First-principles data

Crystal & Symmetry & System & Functional & Remark & Result & measured \\
\hline
Na2PtH6 & Fm-3m & antisite Pt on the Na sublattice, in equilibrium with the host's decomposition products & r2SCAN with HSE06 band edges & - & defect formation energy of the +4 charge state for EF at the valence band edge 0.53 eV; defect formation energy of the +2 charge state for EF at the valence band edge 0.75 eV; defect formation energy of the +1 charge state for EF at the valence band edge 1.35 eV; defect formation energy of the 0 charge state for EF at the valence band edge 3.65 eV; defect formation energy of the -1 charge state for EF at the valence band edge 6.75 eV; defect formation energy of the -2 charge state for EF at the valence band edge 11.13 eV & - \\
InSbSe3 & P21/m & - & phonons at Γ and the response to a field (r2SCAN+rVV10) & - & DC dielectric constant specified in the AMSET settings 64.3; effective polar optical phonon energy 20 meV & - \\
hexagonal La2O3 & P-3m1 & N on O's site next to Si on La's site & HSE06 & shallow levels aren't counted & most negative stable charge state -2 e & - \\
Nb2WCr & P4/mmm & - & r²SCAN & - & E_form 0.1 eV atom⁻¹ & - \\
MgZr4Pd5 & P4/mmm & - & r²SCAN & - & incompressibility 124 GPa & - \\
Zr2GaS4 & P2/m & - & PBEsol & - & lowest ω_opt(Γ) (< 0 if imaginary) 44.28 1/cm; λe-ph 0.605; electron mean free path at room temperature 3.058 nm & - \\
AgRhSnS4 & Imma & - & r²SCAN & - & low-frequency dielectric constant 13 & - \\
ZnNiSnF6 & P312 & - & r2SCAN+U & - & distance to the convex hull 50 meV/atom; calculated density 4.75 g/cc; formation enthalpy with spin-orbit coupling -2.390 eV atom⁻¹ & - \\
V3N2 & R-3c & - & r2SCAN+DMFT at 600 K & - & spectral weight on magnetic ions normalised to the total at the poorer edge of the DMFT energy gap, assigned 0 if there is no gap or a broad band sets it 0.00 % & - \\
TaV2W3 & P4/mmm & - & r²SCAN & metallic, and in good metals electrons carry most of the heat & bulk-to-shear modulus ratio 4.23; speed of sound (longitudinal) 4.72 km s⁻¹; transverse acoustic velocity 2.00 km s⁻¹; average sound velocity 2.26 km s⁻¹; θD 272 K; minimal lattice thermal conductivity (k_min) 0.79 W/m-K & - \\
LaPdAl6 & P4/mmm & - & r²SCAN & - & dip position in the reflection spectrum 500 nm; R at the reflectance dip 56 % & - \\
C14H8Cu2N6O & C2/c & N vacancy, site 8f at 0.13 0.18 0.13 & r2SCAN+rVV10 with HSE06 band edges & - & number of unpaired spins in charge state 0 1; number of unpaired spins in charge state -1 0.00 & - \\
BaGeTeO6 & P-6c2 & - & r²SCAN & - & nearest-neighbour Ge–O distance 1.91 angstrom; nearest-neighbour Te–O distance 1.93 angstrom; nearest-neighbour Ba–O distance 2.69 angstrom & - \\
Rb3UNp3Se8 & R-3m & - & r2SCAN+rVV10 & - & E_form -1.7 eV atom⁻¹ & - \\
LiTl2AlF6 & Fm-3m & - & r²SCAN & - & density of states effective mass for electrons 1.1 mₑ; electron effective density of states (Nc) at room temperature 3e+19 per cm³; energy distance from the lowest conduction band to the next 1.15 eV; mh* 1.7 mₑ; valence band DOS mass 9.5 mₑ; NV (300 K) 7.4e+20 per cm³ & - \\
Tb2FeC4 & Ibam & - & r²SCAN & - & principal EFG component Vzz at the Fe site -7.64 ×10²¹ V/m²; Fe-site field-gradient asymmetry parameter 0.29 & - \\
AgIn(Se0.104S0.896)2 & I-42d & random solid solution & HSE06 & - & calculated band-gap energy 1.4 eV & - \\
Cu5O5N & P-1 & - & r2SCAN+U+rVV10 & - & formation energy with respect to competing phases 101 meV/atom & - \\
AgCu2SbS4 & I-42m & (101) surface plane & r²SCAN & - & surface energy γ 0.3 J/m² & - \\
Fe5CoGa2 & Pbam & - & r²SCAN & - & modulus of rigidity (G) 71 GPa; Young modulus 185 GPa & - \\
rocksalt tin arsenide & - & - & r²SCAN & - & E_form 0.0 eV atom⁻¹ & - \\
alpha-chromic oxide & - & - & r2SCAN+U & - & bulk-to-shear modulus ratio 1.93; speed of sound (longitudinal) 8.70 km s⁻¹; transverse acoustic velocity 4.81 km s⁻¹; average sound velocity 5.36 km s⁻¹; θD 748 K; minimal lattice thermal conductivity (k_min) 2.2 W/m-K & longitudinal speed of sound 8.8 km/s (α-corundum structure, polycrystal), transverse speed of sound 4.851 km/s (α-Al2O3 type (trigonal), single crystal, 293 K, Hill average, ultrasonic pulse), Debye temperature 755.7 K (α-Al2O3 type (trigonal), single crystal, 293 K, from elastic constants, from Hill average moduli, ultrasonic pulse) \\
K3LiP2O7 & C2221 & - & r²SCAN & - & E(VB) − E(VB−1) 0.00 eV & - \\
NdPd3S4 & Pm-3n & - & r²SCAN & - & elastic constant C11 161 GPa; elastic constant C12 87.9 GPa; elastic constant C44 32.4 GPa & - \\